| compound | space group | theory | result |
|---|---|---|---|
| C1 Ge2 Sn2 | No. 8 | vdW-DF-C09 | volume of the conventional unit cell (20 atoms) 447.6 Å³ |
| Ir1 Rh1 | No. 123 | DFT-r2SCAN | unit cell volume 28.03 Å³; number of formula units Z 1 |
| Cu1 Ni2 | No. 141 | MACE-MPA-0 (machine-learned potential) | conventional cell volume 270.2 Å³; number of formula units Z 8; volume per atom 11.26 Å³ |
| rock salt lithium hydride | - | PBE+D3(BJ) | volume of the conventional unit cell 58.32 Å³; number of atoms in the cell 8; volume per atom 7.290 Å³ |
| Mo1 Se3 Te1 Ti1 | No. 156 | rev-vdW-DF2 | cell volume 137.9 Å³; number of formula units Z 1 |
| Ge2 Hf2 Pd1 Pt1 | No. 8 | DFT-HSE06 | volume of the conventional unit cell (12 atoms) 226.9 Å³ |
| CdI2-type palladium ditelluride | - | rev-vdW-DF2 | cell volume (Z = 1) 74.16 Å³ |
| ZnMnSn2O6 | R3 | DFT-r2SCAN | conventional cell volume (hexagonal axes) 351.3 Å³; number of formula units Z 3 |
| Al2 Te5 | No. 15 | rev-vdW-DF2 | unit cell volume (Z = 16) 3786 Å³ |
| Mo1 Ti3 Zn2 | No. 65 | DFT-HSE06 | unit cell volume 187.2 Å³; number of formula units Z 2 |
| Ag1 Al2 Cu1 Ti2 | No. 187 | DFT-r2SCAN | conventional cell volume (6 atoms) 93.32 Å³ |
| Ag3 Bi1 Se4 | No. 121 | TM | conventional cell volume 443.7 Å³; number of atoms in the cell 16 |
| Co1 Cu1 Sc2 | No. 225 | r2SCAN+rVV10 | volume of the unit cell (16 atoms) 258.2 Å³ |
| zirconium dioxide | No. 60 | DFT-r2SCAN | volume of the unit cell (Z = 4) 149.4 Å³ |
| Au1 Cu2 Pd6 | No. 69 | DFT-r2SCAN | cell volume (Z = 4) 522.4 Å³ |
| B1 O4 V1 | No. 4 | DFT-r2SCAN | cell volume 166.6 Å³; number of formula units Z 2 |
| Pb1 S4 Si1 | No. 82 | PET-OMat-S (machine-learned potential) | unit cell volume 345.6 Å³; number of formula units Z 2; volume per atom 28.80 Å³ |
| In2 Ni3 Sb1 | No. 191 | r2SCAN+SOC | cell volume 102.2 Å³; number of formula units Z 1 |
| Al1 K1 Te2 | No. 140 | r2SCAN+D3(BJ) | unit cell volume 506.4 Å³; number of formula units Z 4; volume per atom 31.65 Å³ |
| wolframite indium tantalate | No. 13 | DFT-r2SCAN | cell volume 145.1 Å³; number of formula units Z 2 |
| LiCa2YSeS3 | Pnma | DFT-r2SCAN | unit cell volume 736.0 Å³; number of formula units Z 4; volume per atom 23.00 Å³ |
| As1 Ba2 S6 Sc1 | No. 225 | DFT-PBEsol | unit cell volume (Z = 4) 919.8 Å³ |
| Cd1 K1 Te3 Y1 | No. 63 | r2SCAN+rVV10 | volume of the unit cell 810.7 Å³; number of formula units Z 4 |
| SnSc2Te4 | R-3m | DFT (LDA) | volume of the conventional unit cell (hexagonal axes) 609.8 Å³; number of formula units Z 3 |
| Ba2Sb | I4/mmm | DFT-r2SCAN | volume of the unit cell 523.9 Å³; number of formula units Z 4 |
| Al12 Au1 Y4 | No. 229 | DFT-r2SCAN | unit cell volume 648.0 Å³; number of atoms in the cell 34 |
| osbornite (titanium nitride) | - | DFT (LDA) | cell volume V (8 atoms) 72.89 Å³ |
| cubic barium fluoride | No. 225 | PET-MAD-S 1.6+D3(BJ) (machine-learned potential) | unit cell volume 235.2 Å³; number of formula units Z 4 |
| Cu1 Fe1 La2 O6 | No. 14 | DFT-r2SCAN | volume of the unit cell 235.6 Å³; number of formula units Z 2 |
| B1 Fe4 Tm1 | No. 191 | DFT-r2SCAN | volume of the conventional unit cell (Z = 2) 153.8 Å³ |
| Cd1 Hf1 Pd6 | No. 123 | PET-OMat-S (machine-learned potential) | unit cell volume (Z = 1) 130.2 Å³ |
| half-Heusler ZrCoBi | - | vdW-DF3-opt2 | unit cell volume (12 atoms) 234.6 Å³ |